DFT results

r²SCAN gives nickel monosilicide (Pmmn) (absolute temperature 600 K) (remark: metallic, and in good metals electrons carry most of the heat; by r2SCAN, their part is 76 W/(m K) at 300 K; the lattice part leaves out scattering by electrons, so may be too high) a lattice thermal conductivity (a) of 5.8 W/(m K), a lattice thermal conductivity (b) of 6.4 W/(m K) and a lattice thermal conductivity (c) of 8.4 W/(m K).
r2SCAN+rVV10 predicts that AlSiTe3 (P-31m) (at 600 K) has a lattice thermal conductivity of 2.3 W/(m K), an isotopically pure lattice thermal conductivity of 2.3 W/(m K), a lattice thermal conductivity in 100 nm grains of 1.8 W/(m K), a lattice thermal diffusivity of 1.6 mm²/s, an isochoric heat capacity of 1.39 MJ/(m³ K) and a heat capacity weighted anharmonic linewidth percent of frequency of 4.5.
r2SCAN+rVV10 gives BiAuO2 (P21/m) (at 600 K) a lattice thermal conductivity (a) of 3.0 W/(m K), a lattice thermal conductivity (b) of 2.7 W/(m K) and a lattice thermal conductivity (c) of 1.9 W/(m K).
r2SCAN+U gives NiSb2O4 (P42/mbc) (at 600 K) a lattice thermal conductivity (a) of 1.5 W/(m K), a lattice thermal conductivity (b) of 1.5 W/(m K) and a lattice thermal conductivity (c) of 1.9 W/(m K).
r2SCAN+rVV10 predicts that Ba2 Be1 P2 (Ibam) (absolute temperature 600 K) has a lattice thermal conductivity (a) of 1.4 W/(m K), a lattice thermal conductivity (b) of 1.1 W/(m K) and a lattice thermal conductivity (c) of 2.1 W/(m K).
r2SCAN+rVV10 gives Cs1 Gd1 Mn1 Se3 (Cmcm) (absolute temperature 300 K) a lattice thermal conductivity of 1.5 W/(m K), an isotopically pure lattice thermal conductivity of 1.5 W/(m K), a lattice thermal conductivity in 100 nm grains of 1.2 W/(m K), a lattice thermal diffusivity of 1.1 mm²/s, an isochoric heat capacity of 1.31 MJ/(m³ K) and a heat capacity weighted anharmonic linewidth percent of frequency of 1.8.
r2SCAN+rVV10 gives Ag1 Ba2 P1 (R-3m) (absolute temperature 300 K) a lattice thermal conductivity of 1.1 W/(m K), an isotopically pure lattice thermal conductivity of 1.1 W/(m K), a lattice thermal conductivity in 100 nm grains of 0.92 W/(m K), a lattice thermal diffusivity of 1.0 mm²/s, an isochoric heat capacity of 1.07 MJ/(m³ K) and a heat capacity weighted anharmonic linewidth percent of frequency of 3.3.
r²SCAN gives Ag1 Hf2 O8 Te1 (Cmmm) (absolute temperature 600 K) a lattice thermal conductivity of 6.3 W/(m K), an isotopically pure lattice thermal conductivity of 6.3 W/(m K), a lattice thermal conductivity in 100 nm grains of 5.0 W/(m K), a lattice thermal diffusivity of 2.0 mm²/s, an isochoric heat capacity of 3.11 MJ/(m³ K) and a heat capacity weighted anharmonic linewidth percent of frequency of 3.3.
r2SCAN+rVV10 predicts that Al1 La3 Mn1 Se7 (P6₃) (absolute temperature 600 K) has a lattice thermal conductivity of 0.73 W/(m K), an isotopically pure lattice thermal conductivity of 0.73 W/(m K), a lattice thermal conductivity in 100 nm grains of 0.64 W/(m K), a lattice thermal diffusivity of 0.46 mm²/s, an isochoric heat capacity of 1.60 MJ/(m³ K) and a heat capacity weighted anharmonic linewidth percent of frequency of 4.7.
r2SCAN+U gives Ag2 Cu1 Fe1 O4 (P2/m) (absolute temperature 600 K) a lattice thermal conductivity (a) of 7.3 W/(m K), a lattice thermal conductivity (b) of 7.4 W/(m K) and a lattice thermal conductivity (c) of 13 W/(m K).
r²SCAN gives Nd2 S5 Sn1 (Pbam) (absolute temperature 300 K) a lattice thermal conductivity (a) of 1.9 W/(m K), a lattice thermal conductivity (b) of 2.5 W/(m K) and a lattice thermal conductivity (c) of 4.0 W/(m K).
r²SCAN gives La2 Mg1 O6 Pd1 (P2₁/c) (absolute temperature 600 K) a lattice thermal conductivity (a) of 2.6 W/(m K), a lattice thermal conductivity (b) of 2.2 W/(m K) and a lattice thermal conductivity (c) of 2.6 W/(m K).
r²SCAN gives BaMnO2Se (Cmcm) (at 600 K) a lattice thermal conductivity (a) of 2.9 W/(m K), a lattice thermal conductivity (b) of 1.1 W/(m K) and a lattice thermal conductivity (c) of 8.2 W/(m K).
r2SCAN+rVV10 predicts that Ba1 Mg1 S2 (Pmmn) (absolute temperature 600 K) has a lattice thermal conductivity (a) of 1.6 W/(m K), a lattice thermal conductivity (b) of 2.6 W/(m K) and a lattice thermal conductivity (c) of 1.4 W/(m K).
r2SCAN+U gives Fe1 Mg2 O6 Ru1 (R3) (absolute temperature 300 K) a lattice thermal conductivity (a) of 11 W/(m K), a lattice thermal conductivity (b) of 11 W/(m K) and a lattice thermal conductivity (c) of 11 W/(m K).
r²SCAN gives KZn4Sb3O12 (R3) (at 300 K) a lattice thermal conductivity (a) of 5.1 W/(m K), a lattice thermal conductivity (b) of 5.1 W/(m K) and a lattice thermal conductivity (c) of 5.8 W/(m K).
r2SCAN+rVV10 predicts that cerium iodosulfide (Pbca) (absolute temperature 300 K) has a lattice thermal conductivity (a) of 1.5 W/(m K), a lattice thermal conductivity (b) of 0.84 W/(m K) and a lattice thermal conductivity (c) of 1.6 W/(m K).
r²SCAN gives Y2AgAuO4 (P-6m2) (at 600 K) a lattice thermal conductivity of 5.5 W/(m K), an isotopically pure lattice thermal conductivity of 5.5 W/(m K), a lattice thermal conductivity in 100 nm grains of 4.1 W/(m K), a lattice thermal diffusivity of 2.3 mm²/s, an isochoric heat capacity of 2.38 MJ/(m³ K) and a heat capacity weighted anharmonic linewidth percent of frequency of 3.8.
r²SCAN predicts that Cs1 F5 Pd2 (Imma) (absolute temperature 300 K) has a lattice thermal conductivity (a) of 0.84 W/(m K), a lattice thermal conductivity (b) of 1.7 W/(m K) and a lattice thermal conductivity (c) of 1.2 W/(m K).
r2SCAN+U gives NiSiO3 (C2/c) (at 600 K) a lattice thermal conductivity (a) of 2.6 W/(m K), a lattice thermal conductivity (b) of 2.0 W/(m K) and a lattice thermal conductivity (c) of 4.6 W/(m K).
r2SCAN+U predicts that Fe3 H6 O14 P1 Pb1 S1 (R3m) (absolute temperature 300 K) has a lattice thermal conductivity of 1.1 W/(m K), an isotopically pure lattice thermal conductivity of 1.1 W/(m K), a lattice thermal conductivity in 100 nm grains of 1.0 W/(m K), a lattice thermal diffusivity of 0.43 mm²/s and an isochoric heat capacity of 2.47 MJ/(m³ K).
r2SCAN+rVV10 gives ordered MoTe₁.₅Se₀.₅ (P-6m2) (absolute temperature 300 K) a lattice thermal conductivity (a) of 30 W/(m K), a lattice thermal conductivity (b) of 30 W/(m K) and a lattice thermal conductivity (c) of 1.3 W/(m K).
r²SCAN predicts that Ge1 Ni2 Sb1 Ti2 (I-42d) (absolute temperature 300 K) (remark: metallic, and in good metals electrons carry most of the heat; the lattice part leaves out scattering by electrons, so may be too high) has a lattice thermal conductivity (a) of 9.8 W/(m K), a lattice thermal conductivity (b) of 9.8 W/(m K) and a lattice thermal conductivity (c) of 9.6 W/(m K).
r2SCAN+rVV10 gives Hg2GeO4 (Fddd) (at 300 K) a lattice thermal conductivity of 3.0 W/(m K), an isotopically pure lattice thermal conductivity of 3.0 W/(m K), a lattice thermal conductivity in 100 nm grains of 2.3 W/(m K), a lattice thermal diffusivity of 1.3 mm²/s, an isochoric heat capacity of 2.31 MJ/(m³ K) and a heat capacity weighted anharmonic linewidth percent of frequency of 3.4.